Task: estimate the r2SCAN+rVV10 result for amorphous Si57B25P18 oxide (remark: a learned potential made the glass).
Answer: vibrational entropy S_vib at room temperature 1.71 k_B per atom and ZPE 111 meV per atom

Task: estimate the r²SCAN result for amorphous B20Fe57Hf13Zr10 (remark: a learned potential made the glass).
Answer: vibrational entropy S_vib at room temperature 3.38 k_B per atom and ZPE 45.1 meV per atom

Q: What does r2SCAN+rVV10 give for amorphous Al0.55Si0.29Na0.16O1.485 (remark: a learned potential made the glass)?
A: The vibrational entropy S_vib at room temperature is 1.80 k_B per atom and the ZPE is 91.6 meV per atom.

Task: estimate the r²SCAN result for amorphous Fe62P18Zr20 (remark: a learned potential made the glass).
Answer: vibrational entropy S_vib at room temperature 3.58 k_B per atom and ZPE 37.5 meV per atom

Task: estimate the r2SCAN+rVV10 result for amorphous Ge26Te74 (remark: a learned potential made the glass).
Answer: vibrational entropy S_vib at room temperature 5.80 k_B per atom and ZPE 19.5 meV per atom

Task: estimate the r2SCAN+rVV10 result for amorphous Ge17Te83 (remark: a learned potential made the glass).
Answer: vibrational entropy S_vib at room temperature 5.98 k_B per atom and ZPE 18.2 meV per atom

Task: estimate the r2SCAN+rVV10 result for amorphous Ge25Se70S5 (remark: a learned potential made the glass).
Answer: vibrational entropy S_vib at room temperature 4.81 k_B per atom and ZPE 29.2 meV per atom

Task: estimate the r2SCAN+rVV10 result for amorphous Si0.89Sr0.11O1.89 (remark: a learned potential made the glass).
Answer: vibrational entropy S_vib at room temperature 1.83 k_B per atom and ZPE 100 meV per atom

Task: estimate the r2SCAN+rVV10 result for amorphous Ge18Sb6Se63Sn13 (remark: a learned potential made the glass).
Answer: vibrational entropy S_vib at room temperature 5.04 k_B per atom and ZPE 25.5 meV per atom

Task: estimate the r2SCAN+rVV10 result for amorphous Hf0.61La0.31Zr0.08O1.845 (remark: a learned potential made the glass).
Answer: vibrational entropy S_vib at room temperature 2.67 k_B per atom and ZPE 62.0 meV per atom

Q: What does r2SCAN+rVV10 give for amorphous Si0.55La0.36Mg0.09O1.73 (remark: a learned potential made the glass)?
A: The vibrational entropy S_vib at room temperature is 2.21 k_B per atom and the ZPE is 83.9 meV per atom.

Q: What does r2SCAN+rVV10 give for amorphous AlSiOxNy (Al:Si = 69:31, O:N = 68:32) (remark: a learned potential made the glass)?
A: The vibrational entropy S_vib at room temperature is 1.49 k_B per atom and the ZPE is 97.3 meV per atom.